First-principles data

Pa1 Ti1 U1 in P-6m2 / DFT-r2SCAN / volume of the unit cell (3 atoms): 59.85 Å³
S1 Sc4 in R-3m / DFT (LDA) / volume of the unit cell (hexagonal axes, Z = 3): 315.2 Å³
Au1 Cd1 Pt2 in P2/m / DFT-PBE / volume of the conventional unit cell (Z = 4): 273.1 Å³ / volume per atom: 17.07 Å³
Cu2 K2 Te4 Th1 in C2/m / r2SCAN+rVV10 / unit cell volume (Z = 2): 548.6 Å³
TaMnCo2 in Fm-3m / DFT-r2SCAN / cell volume: 210.6 Å³ / number of atoms in the cell: 16 / volume per atom: 13.16 Å³
C3 Hf1 Ti2 in I4/mmm / DFT-PBEsol / cell volume (Z = 2): 129.2 Å³ / volume per atom: 10.76 Å³
Al1 In3 P4 in P-43m / DFT-PBE / cell volume: 200.2 Å³ / number of formula units Z: 1
BaBiS2Br in I4mm / DFT-PBEsol / unit-cell volume (10 atoms): 314.2 Å³
Li2 Mg1 O4 Si1 in P-3m1 / rigid-ion Morse (force field) / conventional cell volume (Z = 1): 89.06 Å³
Be2 Cd1 Se1 Te3 Zn1 in Cm / DFT-PBEsol / cell volume: 394.8 Å³ / number of formula units Z: 2 / volume per atom: 24.67 Å³
Cd3Br2 in P-3m1 / r2SCAN+rVV10 / volume of the unit cell (Z = 1): 155.4 Å³
Cu2 Na1 in P6/mmm / DFT-PBE / volume of the unit cell (Z = 1): 46.40 Å³
Hf2Nb2B3 in C2/m / DFT-r2SCAN / volume of the conventional unit cell (Z = 2): 205.9 Å³
ZrAgGe2 in P4/nmm / BLYP / cell volume V (Z = 2): 157.2 Å³
Bi1 Se3 Sr1 in C2/m / DFT-PBEsol / conventional cell volume (20 atoms): 631.2 Å³
Re2FeAl in Pmmm / DFT-r2SCAN (remark: doubtful) / unit cell volume: 55.25 Å³ / number of formula units Z: 1
Li17Si12 in I-43m / DFT-r2SCAN / unit cell volume (Z = 2): 867.7 Å³
Ag1 Pd5 Te1 in P4/mmm / r2SCAN+rVV10 / cell volume: 119.0 Å³ / number of atoms in the cell: 7
BaMgGeO4 in P63 / DFT-r2SCAN / cell volume (42 atoms): 669.5 Å³ / volume per atom: 15.94 Å³
Br12 Mn1 Sn5 in C2/m / r2SCAN+U+rVV10 / cell volume (Z = 2): 1175 Å³
monoclinic InGaO3 in C2/m / DFT-r2SCAN / unit cell volume: 246.7 Å³ / number of formula units Z: 4
Ti1 W2 in P-3m1 / DFT-r2SCAN / cell volume V (3 atoms): 47.78 Å³
Nb1 Pt3 Si1 in P4/mbm / DFT-r2SCAN / volume of the conventional unit cell (20 atoms): 315.2 Å³
Hf2WTiO8 in Cmm2 / PET-OMat-S (machine-learned potential) / unit cell volume: 291.0 Å³ / number of atoms in the cell: 24 / volume per atom: 12.12 Å³
Mg3Cr2O8 in C2221 / r2SCAN+U / unit cell volume: 565.2 Å³ / number of formula units Z: 4
Au2Mg3 in R-3m / MS0 / cell volume (hexagonal axes, Z = 3): 291.7 Å³
Al3 B1 N2 P2 in P3m1 / TM / volume of the conventional unit cell: 103.7 Å³ / number of formula units Z: 1
As1 Ba2 Sb2 Sn2 in C2/m / r2SCAN+rVV10 / volume of the unit cell (14 atoms): 470.7 Å³
Ag1 Ba1 Sb1 in P-6m2 / r2SCAN+rVV10 / conventional cell volume (Z = 1): 94.32 Å³
B3 Ba1 Li1 N6 Pb3 in R-3m / PET-MAD-S 1.6 (machine-learned potential) / cell volume V (hexagonal axes, 42 atoms): 640.7 Å³
In2GaAlSb4 in Cm / DFT-PBE / cell volume (16 atoms): 530.6 Å³ / volume per atom: 33.16 Å³
YPdAu4 in R3m / DFT-r2SCAN / cell volume (hexagonal axes): 340.9 Å³ / number of atoms in the cell: 18 / volume per atom: 18.94 Å³